DFT results

Ba5Sr2O5(O2)2 (I4/mmm), (001) slab
functional: r²SCAN
adsorption energy of H2O: -0.48 eV